DFT results

As6 In7 P1 (space group #160) (+1% [11-20] uniaxial strain) was studied in r²SCAN, where its wavenumber of the lowest-lying optical phonon at the Brillouin zone centre (negative if imaginary) equals 25.86 cm-1.

Al1 Br2 Cu1 I2 (space group #5) was studied in HSE06, where its theoretical band-gap energy equals 3.96 eV.

Within vdW-DF-cx, wolframite-type ZnWO4 is found to have an effective isotropic shear modulus μ of 55.6 GPa, an isotropic modulus of elasticity E of 149 GPa, an isotropic transverse contraction ratio of 0.340, a stiffness matrix element C11 of 228 GPa, a stiffness matrix element C12 of 112 GPa and a stiffness matrix element C13 of 120 GPa.

Within r²SCAN+SOC, a neutral missing S atom (next to 2 Mo and 1 Ta) in a sheet of Mo2 S6 Ta1 (27 atoms/cell) is found to have a work function of 5.70 eV.

AuCrS2 (space group R-3m) was studied in HSE06, where its high-frequency dielectric constant equals 8.17, its RI equals 2.86, its linear birefringence equals 0.190, its reflectivity below the band gap equals 0.232 and its electronic contribution to the polarizability equals 13.0 Å³ per formula unit.

Within r²SCAN, Sn3 Y1 (space group #63) is found to have a spectral reflectance R(λ) at 450 nm of 58 %, a spectral reflectance R(λ) at 550 nm of 64 %, a spectral reflectance R(λ) at 633 nm of 67 % and a spectral reflectance R(λ) at 650 nm of 68 %.

Within r²SCAN+rVV10, Ba3 I2 Tl1 (space group #71) is found to have a N(E_F) with SOC of 0.63 per eV per atom.

Within r²SCAN+rVV10 shifted to the HSE06 gap, As1 Au1 K1 Rb1 (space group #40) is found to have a theoretical onset energy in excess of the band gap E_g of 0.53 eV, an E_onset (direct absorption, α = 10/μm) of 2.38 eV, a direct optical absorption coefficient α at λ = 589 nm of 0.89 per μm and an ideal solar cell efficiency for a 0.5 μm thick absorber with direct absorption only of 20.6 %.